Computed values

| formula | symmetry | method | states at Fermi level with spin-orbit coupling [per eV per atom] |
|---|---|---|---|
| YV6Sn6 | P6/mmm | r2SCAN | 0.31 |